Crystal, Symmetry, Method, Enthalpy of formation [eV atom⁻¹]
RbPdCN, P4mm, r²SCAN+rVV10, -0.2
Ba2AcN2, P-3m1, r²SCAN+rVV10, -0.9
Mg₃Pd₃Sn₄, "Im3̄m, no. 229", DFT (r2SCAN), -0.4
LuPdSn, "F4̄3m, no. 216", DFT (r2SCAN), -0.9